Calculated properties

[r²SCAN+rVV10 with HSE06 band edges] Fm-3m NaI (110) contacted by Pmn2_1 WTe2 (001) (remark: this method failed a lab check: a barrier's change between two metals on one substrate): Φ_Bn = 2.86 eV, Φ_Bp = 1.61 eV
[r²SCAN+rVV10] Cs2NaYSb2 (Ibam), temp. 300 K: cubic anharmonic force as a percentage of the harmonic force at classical thermal displacements = 23, four-phonon scattering as a percentage of all scattering of heat-carrying phonons = 12, wave-like tunneling share of κ_L in percent = 6
[LDA] SrCuH4 (I4/mcm) (remark: doubtful: it includes the strain energy of another functional's geometry): enthalpy of formation = -0.17 eV per atom
[r²SCAN] Al8SiO14 (Pmc2_1): NLO coefficient d_powder = 0.14 pm/V, max. d_SHG (all polarizations parallel) = 0.17 pm/V, Miller's rule coefficient Δ = 0.033 pm/V
[r²SCAN+rVV10] InGa2Sb3 (Cc): energy separation between the two highest valence bands = 0.00 eV
[r²SCAN+rVV10] RbCuHgCl4 (P2_1/m): enthalpy of formation = -1.21 eV per atom
[r²SCAN] TiSi on Si(001), with segregated As: interfacial energy σ = 1.45 J m-2
[r²SCAN+rVV10] MgHg3Te4(001) surface (I-42m): E_vac − E_VBM = 5.52 eV
[r²SCAN] Ti3Re (Immm): spin polarization of the current (negative for minority spin) = 0.00 %, ω_p,min over all directions = 3.32 eV, maximum plasma frequency over all directions = 4.64 eV, electron mean free path–resistivity product λρ_0 = 11.5 10⁻¹⁶ Ω m², best-axis ρλ product = 7.6 10⁻¹⁶ Ω m², highest ρλ among the transport axes = 16.4 10⁻¹⁶ Ω m²
[WC] AgCu2PS4 (I-42m): single-crystal elastic constant C33 = 94.46 GPa, single-crystal elastic constant C44 = 28.22 GPa, Poisson's ratio (Voigt–Reuss–Hill average) = 0.370, polycrystalline longitudinal elastic wave velocity v_l = 5.099 km s⁻¹, polycrystalline transverse sound velocity = 2.319 km s⁻¹, Debye characteristic temperature from elastic data = 295.6 K
[r²SCAN with HSE06 band edges] wurtzite-stannite copper zinc silicon selenide, Li_Zn, at the chemical potential limit most favorable to the defect: defect formation enthalpy with the Fermi energy at midgap = -0.17 eV
[HISS] LaGa2 (P6/mmm), uniaxially strained by -1% along [1-100]: N(E) within ~0.2 eV of E_F = 0.379 states/eV per atom, average Fermi velocity = 6.461 10⁵ m/s, E_strained − E_unstrained = 1.252 meV/atom, uniaxial normal stress (compression negative) = -1.750 GPa
[r²SCAN+U] BaYCrO4 (Pnma): m*_h,b = 5.9 m0, hole effective mass along the c axis = 9.9 m0
[r²SCAN] Ca4RhIn (C2/c) (remark: elastically unstable): elastic stiffness C11 = 65.2 GPa, elastic stiffness C12 = 14.4 GPa, elastic stiffness C13 = 21.6 GPa, elastic stiffness C22 = 57.1 GPa, elastic stiffness C23 = 20.1 GPa, elastic stiffness C33 = 46.8 GPa
[r²SCAN + SOC] V2NiPt6 (Fmmm): orbital moment μ_L of V for spins parallel to the c axis = 0.076 μB, orbital magnetic moment of vanadium with spins along the b axis = 0.054 μB, orbital magnetic moment of nickel with spins along the b axis = -0.012 μB
[r²SCAN+rVV10 shifted to the HSE06 gap] BSeF (Pm): direct absorption edge (α = 1 μm⁻¹) = 5.23 eV, calculated onset–gap separation (E_onset − E_gap) = 0.85 eV, direct absorption edge (α = 10 μm⁻¹) = 5.37 eV, α_dir(589 nm) = 0.00 per μm, ideal solar cell efficiency for a 0.5 μm thick absorber with direct absorption only = 0.0 %
[r²SCAN shifted to the HSE06 gap] RhSnTe (P2_1/c): long-wavelength limit of the optical refractive index n_∞ = 4.77, ε_inf = 22.7, refractive index at a wavelength of 589 nm = 4.71, birefringence in the long-wavelength limit = 0.564, Δn(589 nm) = 0.488, direct absorption edge (α = 1 μm⁻¹) = 0.84 eV
[HSE06] Ba2TbRuO6 (Fm-3m) (remark: 4f levels left out): calculated E_g = 2.21 eV
[r²SCAN] NdOsO4 (Pna2_1): elastic stiffness C11 = 206 GPa, elastic stiffness C12 = 109 GPa, elastic stiffness C13 = 142 GPa, elastic stiffness C22 = 370 GPa, elastic stiffness C23 = 134 GPa, elastic stiffness C33 = 315 GPa
[r²SCAN] Sr2Sn(100) surface (Pnma), Sr termination above Sr and 2 Sn: direction-averaged surface stress (tensile positive) = 0.8 N/m
[r²SCAN+rVV10 with HSE06 band edges] Pmc2_1 ScAlN2 (010) [wurtzite (10-10)]/R3m InSe (0001) junction: valence band offset ΔE_v (positive if lower in InSe) = 0.384 eV, conduction band offset ΔE_c (positive if lower in InSe) = 3.47 eV
[r²SCAN] Sc3Mg2Cu2 (Cmmm): unscreened Drude plasma energy = 3.90 eV, minimum principal-axis bare plasma energy ħω_p,min = 2.86 eV, lowest plasmon energy ħω_pl = 12.47 eV, localized surface plasmon resonance quality factor −ε_1/ε_2 at 633 nm = 0.44, solar absorptance of an opaque sample = 36 %, visible light transmittance of a 10 nm film = 33 %
[r²SCAN+U+rVV10] KBiMn2Cl8 (P-1): energy above the hull (EAH) = 74 meV/atom, density ρ = 3.28 g/cm3, DFT+SOC formation energy = -1.485 eV per atom
[r²SCAN+rVV10] F-43m ZnS (110) with a Cc Cu2GeS3 (010) overlayer: work of separation per unit area = 1.29 J m-2, shortest nearest-neighbour distance across the interface = 2.29 Å, potential step due to the interface dipole = 0.435 eV